DFT results

Ba₃SrCa₂ (No. 123)
functional: PET-OMat-S (machine-learned potential)
unit-cell volume (Z = 1): 331.2 Å³

cubic barium chloride
functional: r²SCAN+rVV10
unit cell volume (12 atoms): 387.6 Å³

BeSc₂SiN₄ (No. 121)
functional: DFT-PBEsol
cell volume V (Z = 2): 180.1 Å³
volume per atom: 11.26 Å³

Hf₂IrAl₃ (No. 166)
functional: DFT (r2SCAN)
volume of the conventional unit cell (hexagonal axes): 298.8 Å³
number of formula units Z: 3
volume per atom: 16.60 Å³

LaAu₂Ge₂ (No. 69)
functional: DFT (r2SCAN)
unit cell volume (20 atoms): 419.2 Å³

NaCu₂NbS₄ (No. 111)
functional: DFT (r2SCAN)
conventional cell volume: 208.1 Å³
number of atoms in the cell: 8

BaMn₂Fe₄O₁₁ (No. 194)
functional: r²SCAN+U
unit cell volume: 383.0 Å³
number of atoms in the cell: 36

C15b ZrCu₅
functional: PET-OMat-S (machine-learned potential)
conventional cell volume: 324.5 Å³
number of atoms in the cell: 24

Mn₂AgAuCu₂Al₂ (No. 115)
functional: PET-OMat-S (machine-learned potential)
unit-cell volume: 117.7 Å³
number of formula units Z: 1
volume per atom: 14.71 Å³

Hf₂SeS (No. 74)
functional: PET-OMat-S (machine-learned potential)
unit cell volume: 304.8 Å³
number of formula units Z: 4

magnesium silicon nitride (No. 156)
functional: DFT-PBEsol
unit-cell volume: 43.47 Å³
number of formula units Z: 1

Zr6SeS3 (Amm2)
functional: r²SCAN+D3(BJ)
unit cell volume (20 atoms): 393.8 Å³

hcp cobalt (No. 194)
functional: RPBE
cell volume V (2 atoms): 22.34 Å³

Cr₂Ga₃Si (No. 99)
functional: DFT (r2SCAN)
unit cell volume (Z = 1): 91.80 Å³

SrPd₂Ge₂ (No. 129)
functional: DFT (r2SCAN)
cell volume (Z = 2): 198.0 Å³

FeCoPt₂B₂ (No. 42)
functional: DFT-PBEsol
volume of the unit cell (Z = 4): 254.8 Å³
volume per atom: 10.62 Å³